First-principles data

Task: estimate the r2SCAN result for Y3FeIn2Al3 (#189).
Answer: calculated density 5.37 g/cm^3

Task: estimate the r2SCAN result for AsP (#225).
Answer: calculated density 5.07 g/cm^3, formation energy with respect to competing phases 215 meV per atom and Fermi-level density of states 0.32 per eV per atom

Task: estimate the r2SCAN result for Ni3Ga2GeSi3 (Pmmn).
Answer: calculated density 6.33 g/cm^3, formation energy with respect to competing phases 16 meV per atom, cohesive energy (E_coh) 4.51 eV atom⁻¹ and Fermi-level density of states 0.22 per eV per atom

Q: What does r²SCAN+rVV10 give for a-Se-Te-As (30 at.% Te and 10 at.% As, balance Se) (remark: a learned potential made the glass)?
A: The mass density (ρ) is 4.84 g/cm^3.

Q: What does r²SCAN+D3(BJ) give for carbon disulphide (#33) (1.5 GPa)?
A: The calculated density is 1.852 g/cm^3, the mean distance to the closest neighbouring atom is 1.550 Å and the d_min(C–any atom) is 1.549 Å.
When CS2 (phase not stated) at ambient pressure is measured, the density is 1.5539 g/cm³ (157.5 K).

Q: What does r2SCAN give for Zn2Ge2AsP3 (C2)?
A: The calculated density is 4.49 g/cm^3, the formation energy with respect to competing phases is 4 meV per atom and the cohesive energy (E_coh) is 3.24 eV atom⁻¹.

Q: What does PBEsol give for CaLa2Bi2 (#127)?
A: The calculated density is 7.45 g/cm^3, the formation energy with respect to competing phases is -7 meV per atom and the Fermi-level density of states is 0.41 per eV per atom.

Task: estimate the r2SCAN result for MgCoCu (Imma).
Answer: calculated density 5.91 g/cm^3

Task: estimate the r2SCAN result for CaCu2Sn2 (#63).
Answer: calculated density 6.293 g/cm^3, mean distance to the closest neighbouring atom 2.729 Å, cell parameter a 6.292 Å, cell length b 6.196 Å, c-axis lattice parameter 10.95 Å and d_min(Sn–any atom) 2.576 Å

Task: estimate the PBEsol result for AlNi5 (#65).
Answer: calculated density 8.291 g/cm^3, mean distance to the closest neighbouring atom 2.450 Å, cell parameter a 3.519 Å, cell length b 10.46 Å, c-axis lattice parameter 3.487 Å and average of the 12 shortest interatomic distances from the Al site 2.483 Å

Task: estimate the r²SCAN+rVV10 result for zirconyl carbonate (#62).
Answer: calculated density 3.53 g/cm^3, formation energy with respect to competing phases 126 meV per atom and cohesive energy (E_coh) 6.65 eV atom⁻¹

Task: estimate the r²SCAN+rVV10 result for a-Sn0.38Zn0.33Ga0.29O1.52 (remark: a learned potential made the glass).
Answer: mass density (ρ) 6.042 g/cm^3, tensile modulus 123.029 GPa, ⟨CN_cation⟩ 5.092, avg. bond length 2.006 Å and ΔEf -1.784 eV atom⁻¹

Task: estimate the r2SCAN result for CrTa17N9 (#1).
Answer: calculated density 15.22 g/cm^3, formation energy with respect to competing phases 37 meV per atom, cohesive energy (E_coh) 7.72 eV atom⁻¹ and Fermi-level density of states 0.36 per eV per atom

Q: What does r2SCAN give for Ta3B (#127)?
A: The calculated density is 15.58 g/cm^3, the formation energy with respect to competing phases is 101 meV per atom, the cohesive energy (E_coh) is 7.88 eV atom⁻¹ and the Fermi-level density of states is 0.66 per eV per atom.

Task: estimate the r2SCAN result for Na2CdSiS2Se2 (#42).
Answer: calculated density 3.253 g/cm^3, mean distance to the closest neighbouring atom 2.378 Å, cell parameter a 7.880 Å, cell length b 8.118 Å, c-axis lattice parameter 13.04 Å and average of the 4 shortest interatomic distances from the Cd site 2.637 Å

Task: estimate the r2SCAN result for Hf2B (#187).
Answer: calculated density 12.69 g/cm^3, formation energy with respect to competing phases 4 meV per atom, cohesive energy (E_coh) 6.84 eV atom⁻¹ and Fermi-level density of states 0.36 per eV per atom

Q: What does r²SCAN+rVV10 give for a-Zr0.6Hf0.25Al0.15O1.93 (remark: a learned potential made the glass)?
A: The mass density (ρ) is 6.265 g/cm^3, the tensile modulus is 148.749 GPa, the ⟨CN_cation⟩ is 6.222, the avg. bond length is 2.090 Å and the ΔEf is -3.622 eV atom⁻¹.

Q: What does r2SCAN give for Fe5Rh4Al (#38)?
A: The calculated density is 9.14 g/cm^3, the formation energy with respect to competing phases is 6 meV per atom, the cohesive energy (E_coh) is 5.27 eV atom⁻¹ and the Fermi-level density of states is 0.25 per eV per atom.

Task: estimate the r2SCAN result for spinel ZFO (#227).
Answer: calculated density 5.36 g/cm^3, formation energy with respect to competing phases 30 meV per atom and cohesive energy (E_coh) 4.81 eV atom⁻¹
Experimentally, it has a density of 5.21 g/cm³ (franklinite).

Q: What does r2SCAN give for CsCo3O6 (C2/m)?
A: The calculated density is 4.70 g/cm^3, the formation energy with respect to competing phases is -15 meV per atom and the cohesive energy (E_coh) is 4.57 eV atom⁻¹.

Q: What does r²SCAN+rVV10 give for GeS2 (Cc)?
A: The calculated density is 3.01 g/cm^3 and the cohesive energy (E_coh) is 3.60 eV atom⁻¹.
Experimentally, GeS2 (phase not stated) has a density of 2.94 g/cm³ (287 K) and a cohesive energy of 3.63 eV per atom (heats of formation).

Q: What does r²SCAN+U give for AlMo2(BO3)3 (#165)?
A: The calculated density is 4.67 g/cm^3 and the formation energy with respect to competing phases is 1 meV per atom.

Q: What does r²SCAN+rVV10 give for Ag2In2TeSe3 (#5)?
A: The calculated density is 5.80 g/cm^3, the formation energy with respect to competing phases is 8 meV per atom and the cohesive energy (E_coh) is 3.23 eV atom⁻¹.

Q: What does r²SCAN+rVV10 give for a-Ti0.65Hf0.25Y0.1O1.95 (remark: a learned potential made the glass)?
A: The mass density (ρ) is 5.55 g/cm^3.